Calculated properties

formula, space group, case, method, remark, computed energy band gap [eV]
Cs4AgAuBr2, I4/mmm, -, DFT-HSE06, -, 1.86
Pb2PdUS5, Cmc2_1, -, DFT-r2SCAN, -, 0.00
(11-20)-oriented Na4HgP2 surface, R-3m, 12.4 Å thin film, HSE06@PBE, -, 1.32
Ba2TbNbO6, I4/m, -, r²SCAN0, 4f levels left out, 5.77